At the r²SCAN+rVV10 level, kesterite Ag2ZnSnTe4 shows a Zn–Te nearest-neighbor distance of 2.63 Å, an Ag–Te nearest-neighbor distance of 2.76 Å and a Sn–Te nearest-neighbor distance of 2.78 Å.